DFT results

r²SCAN+U and HSE06 predicts that the nickel niobium oxide NiNbO₄ [I4₁md, tetragonal] (remark: signs depend on the cell's orientation) has an e15 of 0.68 C/m², an e31 of 0.91 C/m² and an e33 of 1.15 C/m².

r2SCAN meta-GGA predicts that the lanthanum yttrium oxide La₅Y₁₁O₂₄ [P1, triclinic] (remark: signs depend on the cell's orientation) has an e11 of -0.04 C/m², an e12 of -0.03 C/m², an e13 of -0.06 C/m², an e14 of 0.03 C/m², an e15 of 0.03 C/m² and an e16 of -0.02 C/m².

r2SCAN meta-GGA gives Li₂SnTeO₆ [Pnn2, orthorhombic] (remark: signs depend on the cell's orientation) an e15 of 0.05 C/m², an e24 of 0.54 C/m², an e31 of -0.08 C/m², an e32 of 0.43 C/m² and an e33 of -0.17 C/m².

r2SCAN meta-GGA predicts that cubic gallium(III) arsenide (remark: signs depend on the cell's orientation) has an e14 of -0.24 C/m². As measured, it has a piezoelectric coefficient e14 of 0.157 C/m².

r2SCAN meta-GGA gives Ta₂FePtSn₂ intermetallic [I-42d, tetragonal] (remark: signs depend on the cell's orientation) an e14 of 1.16 C/m² and an e36 of 1.51 C/m².

r²SCAN+U and HSE06 gives the strontium cobalt rhodium oxide SrCoRhO₆ [P1, triclinic] (remark: signs depend on the cell's orientation) an e11 of 0.15 C/m², an e12 of -0.25 C/m², an e13 of -0.16 C/m², an e14 of -0.23 C/m², an e15 of -0.03 C/m² and an e16 of 0.16 C/m².

r²SCAN+rVV10 and r²SCAN gives ordered Cd₀.₈₇₅Zn₀.₁₂₅Te [F-43m, cubic] (remark: signs depend on the cell's orientation) an e14 of -0.07 C/m².

r2SCAN meta-GGA predicts that Mg₂AlSbO₆ [R3, rhombohedral] (remark: signs depend on the cell's orientation) has an e11 of 0.00 C/m², an e14 of 0.06 C/m², an e15 of 0.26 C/m², an e22 of 0.11 C/m², an e31 of -0.14 C/m² and an e33 of 0.66 C/m².

r2SCAN meta-GGA gives aluminate sodalite Sr₄Al₆O₁₂Se (remark: signs depend on the cell's orientation) an e14 of 0.52 C/m².

r²SCAN and HSE06 predicts that CuZn2WO6 [P1] (remark: signs depend on the cell's orientation) has an e11 of -0.03 C/m², an e12 of -1.26 C/m², an e13 of -1.27 C/m², an e14 of -0.16 C/m², an e15 of 0.35 C/m² and an e16 of -0.08 C/m².

r2SCAN meta-GGA gives the potassium zinc beryllium fluoride KZnBe₃F₉ [P-6c2, hexagonal] (remark: signs depend on the cell's orientation) an e22 of 0.06 C/m².